[rMS-RPBEl] PtPd [Pmmn]: DOS within ~0.2 eV of EF = 1.864 states/eV per atom, ⟨vF⟩ = 2.775 10⁵ m/s
[r2SCAN] Mg3Ag4 [R-3]: electric field gradient (EFG) Vzz at magnesium nuclei = -0.11 ×10²¹ V/m², η of the EFG at Mg = 0.77, magnitude of the Mg quadrupole coupling constant = 0.527 MHz, Mg NQR frequency ν_NQR (highest line) = 0.145 MHz